{"compound": "FeGaNiTa", "space_group": "I-4m2", "method": "hybrid DFT (HSE06)", "remark": "another spin order may be lower", "net magnetic moment [μB per formula unit]": 2.00}
{"compound": "La2CrAlO6", "space_group": "P4/mmm", "method": "LAK", "remark": "not the ground state", "net magnetic moment [μB per formula unit]": 3.0}
{"compound": "Cs2CuF6Tl", "space_group": "Fm-3m", "method": "HSE06+D3", "net magnetic moment [μB per formula unit]": 0.00}
{"compound": "Hf2Se10VZr2", "space_group": "C2/m", "method": "rVV10", "remark": "another spin order may be lower", "net magnetic moment [μB per formula unit]": 1.19}
{"compound": "Fe2Mn2NiPd3", "space_group": "F222", "method": "DFT (r2SCAN)", "remark": "another spin order may be lower", "net magnetic moment [μB per formula unit]": 16.41}
{"compound": "Fe7Ru", "space_group": "Fm-3m", "method": "DFT (r2SCAN)", "remark": "another spin order may be lower", "net magnetic moment [μB per formula unit]": 21.38}
{"compound": "EuBeSiO4", "space_group": "I-4", "method": "r2SCAN+rVV10", "net magnetic moment [μB per formula unit]": 7.0}
{"compound": "TcTi2W4", "space_group": "I4/mmm", "method": "DFT-PBEsol", "net magnetic moment [μB per formula unit]": 0.00}
{"compound": "Ir3LaSi2", "space_group": "P6/mmm", "method": "DFT (r2SCAN)", "net magnetic moment [μB per formula unit]": 0.00}
{"compound": "Ba2Bi2O5", "space_group": "P2_1/c", "method": "DFT (r2SCAN)", "net magnetic moment [μB per formula unit]": 0.00}
{"compound": "BaCl2S6V3", "space_group": "P321", "method": "r2SCAN+rVV10", "remark": "the magnetic order is undecided", "net magnetic moment [μB per formula unit]": 3.0}
{"compound": "HfNbZrTiO8", "space_group": "I-4", "method": "DFT-PBE", "net magnetic moment [μB per formula unit]": 0.41}